Calculations on the Cs vacancy in monoclinic Cs2RbGe2Br7 [C2/m] (in equilibrium with the phases into which the crystal would decompose) with r2SCAN+rVV10 with HSE06 band edges yield a formation energy with Fermi level at valence band top (charge 0) of 0.80 eV and a formation energy with Fermi level at valence band top (charge -1) of 0.80 eV. With PBEsol, we obtain for NiAu2 [C2/m] (at 16 GPa) a density of states within about 0.2 eV of the Fermi level of 0.754 states/eV per atom, a spin polarisation near the Fermi level of -25.33 % and a largest spin moment on one atom of 0.193 μB.